formula; symmetry; method; result
TiAg3; Fm-3m; EAM (force field); "unit-cell volume 283.0 Å³; number of formula units Z 4; volume per atom 17.69 Å³"
MgTcO3; R-3; r²SCAN; "unit cell volume (hexagonal axes) 320.4 Å³; number of formula units Z 6; volume per atom 10.68 Å³"
ZnPbPAs; I2_12_12_1; DFT-LDA; volume of the unit cell (16 atoms) 394.9 Å³
CaLi; Pm-3m; SevenNet-0 (machine-learned potential); "volume of the conventional unit cell 62.62 Å³; number of atoms in the cell 2"
CaHfCd2Sn4; P4/mmm; rev-vdW-DF2; "conventional cell volume 200.3 Å³; number of atoms in the cell 8"
In2(CN2)3; C2/m; r2SCAN+rVV10; "unit-cell volume 303.2 Å³; number of formula units Z 2; volume per atom 13.78 Å³"
MgH2OCl2; Pnma; HSE; "volume of the conventional unit cell 374.2 Å³; number of formula units Z 4; volume per atom 15.59 Å³"
LaY7O12; C2/c; r²SCAN; unit cell volume (Z = 4) 1226 Å³
VRuCu2; P4/mmm; SOGGA; unit cell volume (Z = 1) 48.44 Å³
PaBr4F; I4/m; r2SCAN+rVV10; "volume of the conventional unit cell 389.6 Å³; number of formula units Z 2"
SbNSe; P2_1/c; r2SCAN+rVV10; "unit-cell volume 384.8 Å³; number of formula units Z 4"
Al2H6B3C3P5O20; P2_1; HSE; "unit cell volume 875.2 Å³; number of atoms in the cell 78"
Mn2FePtNi4Pd4; P1; r²SCAN; "volume of the unit cell (Z = 1) 158.7 Å³; volume per atom 13.22 Å³"
MnMoN2; P6_3/mmc; r²SCAN; unit cell volume (8 atoms) 79.84 Å³
Mn3NiN; Pm-3m; GGA-PBE; unit-cell volume (Z = 1) 50.44 Å³
Sn2Se3Te; P3m1; rev-vdW-DF2; "volume of the conventional unit cell 170.6 Å³; number of formula units Z 1"